compound & symmetry & case & functional & remark & result \\
\hline
magnesium scandium selenide spinel & - & Se-site Br (Br_Se), optimal growth conditions for forming the defect & r2SCAN with HSE06 band edges & - & defect formation enthalpy with the Fermi energy at midgap -0.27 eV \\
a-Zn0.79In0.21Ox & - & - & r2SCAN+rVV10 & a learned potential made the glass; this method failed its lab check; its conductivities tend to be low & Allen–Feldman thermal conductivity κAF at T = 600 K 0.878 W/mK \\
CaGeSe2 & Pm, monoclinic & - & r2SCAN with spin–orbit coupling & The undoped crystal's own electrons and holes change the coefficient by 10 μV/K or more up to 10¹⁸ per cm³ at 900 K, and the second set's often at heavier doping and lower temperature too. Those values hang on the gap, and on giving electrons and holes the same relaxation time. r2SCAN usually makes a gap too narrow. HSE06 gives these bands a gap of 1.05 eV & S (undoped, 600 K) -79 μV/K; S (undoped, 900 K) -63 μV/K \\
Fe5Si & P-3m1, trigonal & - & PBEsol+DMFT at 600 K with a fixed double counting, paramagnetic & - & PM-state E_gap (DMFT) 0.0 eV; largest DMFT instantaneous on-site magnetic moment (z component) 2.60 Bohr magnetons; largest long-time local moment (z component, paramagnetic DMFT) 2.30 Bohr magnetons \\
CrPSe4 & C2/m, monoclinic & scheme: MBD-FI, parts: layers & HSE06 without dispersion (on r2SCAN+rVV10's structures) & - & HSE06 interlayer binding energy without van der Waals correction -2.0 meV/Å² \\
AgZrNO & P4/mmm, tetragonal & - & HSE06 & - & DOS near EF (about ±0.2 eV) 0.179 states/eV per atom; ⟨vF⟩ 7.596 10⁵ m/s \\
Bi2Cu4S5 & R-3m, rhombohedral & - & r²SCAN & - & centroid of the occupied S 3p PDOS (EF = 0) -4.03 eV \\
Li3BaHoO4 & C2/m, monoclinic & - & r²SCAN & 4f levels left out & theoretical bandgap energy 2.84 eV \\
ZrMnCu4 & F-43m, cubic & - & LDA & - & V/N 12.8 A^3/atom \\
CuPtSbS2 & P3m1, trigonal & - & HSE06+D3 & - & theoretical bandgap energy 0.34 eV \\
ZrWO4 & I41/amd, tetragonal & - & r2SCAN+U & - & single-axis rms displacement u_rms (Zr, 0 K) 0.032 angstrom; single-axis rms displacement u_rms (W, 0 K) 0.025 angstrom; single-axis rms displacement u_rms (O, 0 K) 0.050 angstrom \\
Zr4CoCuP2 & Pm & - & r²SCAN & - & number of 4d electrons per zirconium atom in filled states 3.2; centroid of the occupied Zr 4d PDOS (EF = 0) -2.10 eV; number of 3d electrons per cobalt atom in filled states 7.8; centroid of the occupied Co 3d PDOS (EF = 0) -2.06 eV; number of 3d electrons per copper atom in filled states 9.6; centroid of the occupied Cu 3d PDOS (EF = 0) -3.80 eV \\
Ca2InSn5 & Pbam, orthorhombic & - & r²SCAN & - & ρλ product along the least favorable axis 15.3 ×10⁻¹⁶ Ω m² \\
Cu2InGaSe4 & I-42m, tetragonal & - & r²SCAN & - & convex hull distance ΔE_hull 5 meV per atom; cohesive energy Ec 3.45 eV per atom; ρ_calc 5.63 g cm⁻³ \\
SrAg2BiSb & P4/nmm, tetragonal & - & r2SCAN+rVV10 & - & ε2^inter(3 eV) 17; ε2^inter(5 eV) 6.0 \\
PbBiO(PO4) & P-1, triclinic & - & r2SCAN shifted to the HSE06 gap & - & direct optical absorption onset E_onset at 1 μm⁻¹ 4.83 eV; theoretical absorption onset relative to the band gap 0.16 eV; direct optical absorption onset E_onset at 10 μm⁻¹ 5.06 eV; direct optical absorption coefficient α at λ = 589 nm 0.00 per μm; ideal solar conversion efficiency of a 0.5 micron thick PV cell without phonon-assisted absorption 0.0 % \\